Simulation summary

| formula | space group | system | method | result |
|---|---|---|---|---|
| InAl2NAs2 | P3m1 | +1.5% (0001) biaxial strain | SCAN | calculated energy band gap 0.00 eV |
| orthorhombic NaClO4 | Cmcm | - | r²SCAN | electron effective mass m_e* along the b direction 0.61 m_e; electron effective mass along the c axis 0.63 m_e; electron m* (∥ a) 0.63 m_e |
| Fe(VO)2(PO4)2 | P21/c | - | HSE | calculated smallest direct gap 2.33 eV |
| Ti2GaC | R3m | - | PET-MAD-S 1.6 (machine-learned potential) | elastic modulus C44 90.68 GPa; polycrystalline Poisson's ratio ν (Hill average) 0.214; isotropic aggregate V_P 6.985 km/s; speed of sound (shear waves, polycrystal) 4.215 km/s; Debye temperature derived from elastic moduli 580.6 K |
| Zr3Pd3ZnIn2 | Amm2 | - | r²SCAN | magnitude of e²qQ/h at the In site 127 MHz; highest zero-field quadrupole resonance frequency of the In nuclei 20.3 MHz |
| C10H11ClO2 | P-1 | - | r²SCAN+rVV10 | calculated smallest direct gap 3.22 eV |
| TlCuHfSeS2 | Cmcm | - | r²SCAN shifted to the HSE06 gap | calculated absorption onset relative to the band gap 0.23 eV; direct optical absorption onset E_onset at 10 μm⁻¹ 2.79 eV; direct optical absorption coefficient α at λ = 589 nm 2.7 per μm; η_max of an ideal 0.5 μm thick solar cell (direct transitions only) 23.3 % |
| YCo2ZnGe2 | P-3m1 | - | r²SCAN | n(Ge 4s) per atom summed over filled states 1.4; occupied Ge 4s band center relative to the Fermi level -9.37 eV; n(Ge 4p) per atom summed over filled states 3.3; occupied Ge 4p band center relative to the Fermi level -3.58 eV |
| CaMg5P4 | P-3m1 | - | r²SCAN | E above hull 21 meV/atom; atomization energy per atom 3.38 eV per atom; D_calc 2.31 g/cm^3 |
| TaVCr4 | F-43m | - | r²SCAN | Ta 5d PDOS at E_F (states/eV/Ta atom) 0.64; V 3d PDOS at E_F (states/eV/V atom) 1.33; Cr 3d PDOS at E_F (states/eV/Cr atom) 0.94 |
| Th2OsI2 | R-3m | - | HSE | calculated fundamental gap including spin–orbit effects 0.00 eV |
| NaLiMgSe2 | P3m1 | - | r²SCAN | V/N 22.2 Å³ per atom |